Computed values

At the r²SCAN level, the 119Sn Mössbauer spectrum of Sn$_2$In$_2$La (space group #63) shows a mean isomer shift δ with respect to CaSnO$_3$ or SnO$_2$ of 2.46 mm/s.